Simulation summary

VCsN₂ [#227]
functional: DFT (r2SCAN)
cell volume V (Z = 8): 575.3 Å³
volume per atom: 17.98 Å³

Ga₄In₄Se₇Te [#156]
functional: r2SCAN+D3(BJ)
volume of the conventional unit cell: 443.3 Å³
number of formula units Z: 1

GaInSb₂ [#156]
functional: DFT (PBE)
cell volume V: 132.7 Å³
number of formula units Z: 1

BiSbSe₂Te [#160]
functional: DFT-LDA
unit-cell volume (hexagonal axes, 15 atoms): 420.4 Å³

ZnCuIrBa [#160]
functional: DFT (r2SCAN)
conventional cell volume (hexagonal axes, Z = 3): 273.0 Å³
volume per atom: 22.75 Å³

GaAl2BAs4 [R3m]
functional: DFT (PBEsol)
unit cell volume (hexagonal axes, Z = 3): 491.3 Å³
volume per atom: 20.47 Å³

Nb₃As [#223]
functional: DFT (PBEsol)
volume of the conventional unit cell: 131.3 Å³
number of atoms in the cell: 8

CsScSe2 [R-3m]
functional: vdW-DF
unit-cell volume (hexagonal axes, 12 atoms): 369.6 Å³

Al₂CuTi [#31]
functional: PET-OMAD-S (machine-learned potential)
conventional cell volume: 116.5 Å³
number of formula units Z: 2

Fe₂B₇ [#55]
functional: DFT (r2SCAN)
cell volume (72 atoms): 514.8 Å³
volume per atom: 7.150 Å³

In₄PAs₃ [#8]
functional: DFT (r2SCAN)
unit cell volume (16 atoms): 444.6 Å³
volume per atom: 27.79 Å³

NdCo2Ge2 [I4/mmm]
functional: r2SCAN+rVV10
unit cell volume (Z = 2): 164.6 Å³

TlHBr₂ [#140]
functional: SevenNet-0 (machine-learned potential)
volume of the conventional unit cell (16 atoms): 485.8 Å³

GaAuSTe [#24]
functional: HISS
unit cell volume: 405.4 Å³
number of atoms in the cell: 16

Ge₁₈SnC₅ [#157]
functional: SevenNet-l3i5 (machine-learned potential)
remark: doubtful: it relaxed to a cell whose proportions differ from the given one's by over 8%
unit cell volume (24 atoms): 444.2 Å³

CuCsTe₄ [#14]
functional: r2SCAN+rVV10
unit cell volume: 850.3 Å³
number of formula units Z: 4
volume per atom: 35.43 Å³

Hf₂SeS₃ [#164]
functional: rVV10
unit-cell volume (12 atoms): 282.7 Å³

MgZnCdHgSe4 [I-4]
functional: hybrid DFT (HSE06)
volume of the unit cell: 430.2 Å³
number of atoms in the cell: 16
volume per atom: 26.89 Å³

BiCu₂SbS₄ [#31]
functional: PET-OMAD-S (machine-learned potential)
cell volume: 329.0 Å³
number of formula units Z: 2

TiLiTe₂ [#164]
functional: LDA+U
conventional cell volume: 90.17 Å³
number of atoms in the cell: 4

TaMo2 [P63/mmc]
functional: vdW-DF3-opt1
cell volume (12 atoms): 201.0 Å³

CdNa₂GeO₄ [#121]
functional: r2SCANh
unit cell volume: 227.8 Å³
number of formula units Z: 2
volume per atom: 14.24 Å³

pentavanadium trisilicide [#140]
functional: optB86b-vdW
volume of the unit cell: 412.2 Å³
number of formula units Z: 4
volume per atom: 12.88 Å³

CuAgCr₂ [#123]
functional: HSE12
remark: doubtful: it relaxed to a cell whose proportions differ from the given one's by over 8%
volume of the conventional unit cell (Z = 1): 63.17 Å³
volume per atom: 15.79 Å³

Na₉O₇P [#115]
functional: DFT (PBEsol)
unit cell volume: 272.9 Å³
number of formula units Z: 1

hexagonal perovskite Ta₄Ba₅O₁₅
functional: SevenNet-l3i5 (machine-learned potential)
conventional cell volume: 357.1 Å³
number of atoms in the cell: 24

Sn3CdS4 [Pm-3m]
functional: BLYP
unit cell volume (8 atoms): 209.2 Å³

RuMo [#187]
functional: r2SCAN+SOC
volume of the unit cell (Z = 1): 29.06 Å³

In₄NP₂Sb [#115]
functional: PET-OMat-S (machine-learned potential)
cell volume: 204.2 Å³
number of atoms in the cell: 8

Mo₄HfCN₄ [#44]
functional: DFT (PBEsol)
volume of the conventional unit cell: 208.9 Å³
number of atoms in the cell: 20
volume per atom: 10.44 Å³

TaGaCd₂P₄ [#25]
functional: PET-OMat-S (machine-learned potential)
unit cell volume: 192.4 Å³
number of atoms in the cell: 8
volume per atom: 24.05 Å³

matlockite-type barium hydride chloride
functional: DFT (r2SCAN)
cell volume V (6 atoms): 140.1 Å³
volume per atom: 23.35 Å³